## CsSnI2Cl [Pmc21]
r²SCAN+rVV10, averaged at 300 K results
average hole effective mass: 0.15 m_e

## stibnite (antimony trisulfide)
r²SCAN+D4, averaged at 300 K results
average hole effective mass: 1.13 m_e

## Ga2Te2Se [Cc]
r²SCAN+rVV10, averaged at 300 K results
average hole effective mass: 0.61 m_e

## Na3VSe4 [I-43m]
r²SCAN, averaged at 300 K results
average hole effective mass: 0.747 m_e

## HgAs2O6 [P6_3/mcm]
r²SCAN, averaged at 300 K results
average hole effective mass: 2.33 m_e

## Tl5SbO5 [Cmc21]
r²SCAN, averaged at 300 K results
average hole effective mass: 2.39 m_e

## Zn4AlPS4 [Imm2]
r²SCAN, averaged at 300 K results
average hole effective mass: 0.55 m_e

## Ag3P16I3 [Pmn2_1]
r²SCAN, averaged at 300 K results
average hole effective mass: 0.37 m_e

## YCu3Te3 [R-3]
r²SCAN+rVV10, averaged at 300 K results
average hole effective mass: 0.37 m_e

## spinel HgAl2Se4
r²SCAN+rVV10, averaged at 300 K results
average hole effective mass: 0.55 m_e

## Ga8P6Se2S [C222_1]
a calculation of effective masses (r²SCAN on HSE06's structure, without spin-orbit coupling) results
average hole effective mass: 0.79 m_e
minimum eigenvalue of the hole effective-mass tensor: 0.73 m_e
hole effective mass in the heaviest direction: 0.90 m_e
density of states effective mass of holes m_dh: 1.64 m_e
energy separation to the next band at the valence band maximum: 0.01 eV
smallest energy separation to the next band among states near the valence band maximum: 0.00 eV

## tin monoxide (SnO) [P2_1/c]
r²SCAN, averaged at 300 K results
average hole effective mass: 0.59 m_e

## KNbS2 [P6_3/mmc]
r²SCAN, averaged at 300 K results
average hole effective mass: 0.56 m_e

## MoAsTeSe [P-3m1]
r²SCAN+D4, averaged at 300 K results
average hole effective mass: 1.24 m_e

## Li2SnTeO6 [R3]
a calculation of effective masses (r²SCAN on HSE06's structure, without spin-orbit coupling) results
average hole effective mass: 4.10 m_e
electron DOS mass: 0.48 m_e
lightest principal electron mass: 0.40 m_e
electron effective mass in the heaviest direction: 0.55 m_e
CB to CB+1 separation ΔE at the CBM k-point: 4.89 eV
density of states effective mass of holes m_dh: 11.18 m_e

## ordered BSe0.5S0.5 [R-3m]
r²SCAN, averaged at 300 K results
average hole effective mass: 0.71 m_e